First-principles data

vdW-DF-cx gives defect chalcopyrite HgGa2S4 (I-4) a unit cell volume of 311.4 Å³ and a number of atoms in the cell of 14.

GGA-PBE predicts that HfZr3O8 (C2/m) has a unit cell volume of 310.8 Å³ and a number of atoms in the cell of 24.

r²SCAN predicts that monoclinic PdF2 (P2_1/c) has a unit cell volume (Z = 4) of 181.6 Å³.

DFT-LDA predicts that tetragonal SrZn2GaSi (I4mm) has a unit cell volume (Z = 2) of 182.0 Å³.

DFT-LDA gives CsRbNa2SeTe (P4mm) a unit cell volume of 196.7 Å³, a number of formula units Z of 1 and a volume per atom of 32.79 Å³.

GGA-PBEsol gives Sr2PdH4 (I4/mmm) a unit cell volume (14 atoms) of 200.2 Å³ and a volume per atom of 14.30 Å³.

r²SCAN predicts that monoclinic TlSeO3F (P2_1/m) has a unit cell volume of 194.5 Å³ and a number of atoms in the cell of 12.

GGA-PBE predicts that tetradymite (Bi2Te2S) has a unit cell volume (hexagonal axes, Z = 3) of 513.6 Å³.

DFT-LDA predicts that B2 NiMn (Pm-3m) has a unit cell volume (2 atoms) of 22.62 Å³.

r2SCANh gives Ga19BiAs20 (I-4) a unit cell volume (Z = 2) of 1857 Å³.

GGA-PBEsol gives orthorhombic HfTaSi (Ima2) a unit cell volume (12 atoms) of 202.2 Å³.

r²SCAN gives orthorhombic AgAuIn2 (Amm2) a unit cell volume of 168.7 Å³ and a number of formula units Z of 2.

SevenNet-0 (machine-learned potential) gives tetragonal CaYNO (P4/mmm) a unit cell volume (Z = 1) of 57.56 Å³.

HSE predicts that trigonal Cr3ReO8 (P-3m1) has a unit cell volume of 121.3 Å³ and a number of atoms in the cell of 12.

PET-OMAD-S (machine-learned potential) predicts that CuInSn (F-43m) has a unit cell volume of 251.8 Å³, a number of atoms in the cell of 12 and a volume per atom of 20.98 Å³.

PET-MAD-S 1.6 (machine-learned potential) gives orthorhombic RbInPo (Cmcm) a unit cell volume of 499.3 Å³ and a number of atoms in the cell of 12.

GGA-PBEsol predicts that hexagonal CsZnBr3 (P6_3/mmc) has a unit cell volume (Z = 2) of 308.0 Å³ and a volume per atom of 30.80 Å³.

GGA-PBE predicts that rhombohedral Ga3Al2P5 (R3m) has a unit cell volume (hexagonal axes, 30 atoms) of 626.1 Å³.

r²SCAN gives orthorhombic MnNiGe (Pnma) a unit cell volume (12 atoms) of 158.0 Å³.

r2SCAN+rVV10 gives hexagonal Li3Ca2Rh9As7 (P-6) a unit cell volume (Z = 1) of 330.8 Å³ and a volume per atom of 15.75 Å³.

r²SCAN predicts that rhombohedral RbIrS2 (R3m) has a unit cell volume (hexagonal axes) of 254.8 Å³, a number of atoms in the cell of 12 and a volume per atom of 21.23 Å³.

r2SCAN+rVV10 gives trigonal CaP2O6N2H6 (P-3) a unit cell volume of 161.5 Å³ and a number of atoms in the cell of 17.

HSE predicts that trigonal Mo4V2C3 (P31m) has a unit cell volume (9 atoms) of 105.1 Å³ and a volume per atom of 11.68 Å³.

r2SCAN+rVV10 gives Tl2CdCl4 (C2/c) a unit cell volume (28 atoms) of 780.6 Å³.

SCAN predicts that cubic Bi4Mn6O19 (I23) has a unit cell volume (Z = 2) of 645.0 Å³.

r²SCAN predicts that Li2MgHf2N4 (P3m1) has a unit cell volume of 99.72 Å³, a number of formula units Z of 1 and a volume per atom of 11.08 Å³.

r2SCAN+D3(BJ) gives tetragonal ThGeO4 (I4_1/amd) a unit cell volume of 343.3 Å³ and a number of formula units Z of 4.

PET-MAD-S 1.6 (machine-learned potential) gives tetragonal K2CdSiS4 (I-42m) a unit cell volume (Z = 2) of 447.4 Å³ and a volume per atom of 27.97 Å³.

SCAN+rVV10 gives trigonal Na6OS2 (P-3m1) a unit cell volume (Z = 1) of 161.3 Å³ and a volume per atom of 17.92 Å³.

rigid-ion Morse (force field) gives orthorhombic Ca2ZnO3 (Immm) a unit cell volume of 146.2 Å³ and a number of atoms in the cell of 12.

r²SCAN predicts that triclinic TaMo5 (P-1) has a unit cell volume of 95.86 Å³ and a number of formula units Z of 1.

HSEsol predicts that tetragonal Cs2AgAuCl6 (P4/mmm) has a unit cell volume of 573.6 Å³ and a number of formula units Z of 2.